Calculations on LaNbSi3 [P6_3/mmc, hexagonal] with anisotropic Eliashberg theory in r²SCAN yield a Tc within anisotropic Migdal-Eliashberg theory at the r2SCAN level of 6.6 K. Calculations on La4Ir2I3 [P-3m1, trigonal] with anisotropic Eliashberg theory in r²SCAN yield a Tc within anisotropic Migdal-Eliashberg theory at the r2SCAN level of 1.0 K. With anisotropic Eliashberg theory in r²SCAN, we obtain for V2Cr2SiB6 [Cmmm, orthorhombic] a Tc within anisotropic Migdal-Eliashberg theory at the r2SCAN level of 0.0 K.